First-principles data

[HSE06] NiAl₂Cu₃ (Pmmm): volume of the unit cell = 73.49 Å³, number of atoms in the cell = 6